Simulation summary

Compound; Symmetry; Theory; Result
CuGeSiP3; Cm; PBEsol; "unit cell volume (Z = 4) 440.8 Å³; volume per atom 18.37 Å³"
K2Mg2AsSb; P4mm; r²SCAN; "unit cell volume 176.0 Å³; number of formula units Z 1; volume per atom 29.33 Å³"
RuAl2; P4/mmm; r²SCAN; unit cell volume (3 atoms) 49.98 Å³
La4PSb3; Cmmm; r²SCAN; "unit cell volume 533.9 Å³; number of atoms in the cell 16"
CuH2; P42/mnm; PET-MAD-S 1.6 (machine-learned potential); unit cell volume (Z = 2) 42.31 Å³
In5P2As3; I-4m2; r²SCAN; unit cell volume (20 atoms) 547.3 Å³
W2SeTe3; P3m1; PBE+D3(BJ); "unit cell volume 138.5 Å³; number of formula units Z 1"
La4Ir6O19; I23; r²SCAN; "unit cell volume 744.7 Å³; number of atoms in the cell 58"
Mo2GeN; P63/mmc; TM; unit cell volume (Z = 2) 101.5 Å³
InAl4SbP4; Cm; HSE06; "unit cell volume 460.4 Å³; number of atoms in the cell 20"
Pd3Se4; C2/m; PET-OMAD-S (machine-learned potential); "unit cell volume 263.3 Å³; number of formula units Z 2"
Cd2V2O7; C2/m; PBE; unit cell volume (22 atoms) 321.5 Å³